Computed values

| Crystal | Space group | Theory | Result |
|---|---|---|---|
| Ti<sub>2</sub>SiN | R-3m, #166 | DFT (r2SCAN) | cell volume V (hexagonal axes, Z = 3) 150.1 Å³ |
| platinum monogermanide | P2<sub>1</sub>3, #198 | hybrid DFT (HSE06) | cell volume 129.7 Å³; number of formula units Z 4 |
| LaIrNi2 | R3m | DFT (PBEsol) | cell volume (hexagonal axes, Z = 3) 220.6 Å³; volume per atom 18.38 Å³ |
| InFeTa<sub>2</sub>O<sub>8</sub> | Cm, #8 | hybrid DFT (HSE06) | volume of the unit cell 324.3 Å³; number of atoms in the cell 24 |
| Sr2In2Sn | C2/m | DFT (r2SCAN) | volume of the conventional unit cell 671.6 Å³; number of formula units Z 4; volume per atom 33.58 Å³ |
| Ba<sub>2</sub>Mo<sub>2</sub>CO<sub>5</sub> | P4/mmm, #123 | HSE12s | cell volume V 130.7 Å³; number of formula units Z 1 |
| CdIr<sub>2</sub>Se<sub>4</sub> | Fd-3m, #227 | DFT (r2SCAN) | volume of the conventional unit cell 1234 Å³; number of formula units Z 8; volume per atom 22.04 Å³ |
| NbMo<sub>3</sub>S<sub>4</sub>Se<sub>2</sub>Te<sub>2</sub> | P3m1, #156 | rVV10 | cell volume V 256.1 Å³; number of formula units Z 1; volume per atom 21.34 Å³ |
| hafnium titanate | Cm, #8 | DFT (PBEsol) | unit cell volume 316.7 Å³; number of atoms in the cell 24; volume per atom 13.19 Å³ |
| MgCoAgIn | P-42m, #111 | DFT (PBEsol) | unit-cell volume (Z = 4) 257.1 Å³ |
| ZrTiSi2O8 | Pm | PET-OMat-S (machine-learned potential) | volume of the unit cell 239.4 Å³; number of formula units Z 1 |
| NaGaSnO4 | I-4 | MACE-MPA-0 (machine-learned potential) | unit cell volume 234.2 Å³; number of atoms in the cell 14; volume per atom 16.73 Å³ |
| hexagonal gallium(III) nitride | - | DFT (PBEsol) | volume of the unit cell 46.19 Å³; number of formula units Z 2; volume per atom 11.55 Å³ |
| Hf3Ni4As4 | Immm | DFT (r2SCAN) | cell volume (Z = 2) 328.0 Å³; volume per atom 14.91 Å³ |
| iron dicarbide | Immm, #71 | DFT (r2SCAN) | cell volume V (6 atoms) 46.52 Å³ |
| calcite calcium carbonate | R-3c, #167 | DFT (r2SCAN) | unit cell volume (hexagonal axes, Z = 6) 370.3 Å³ |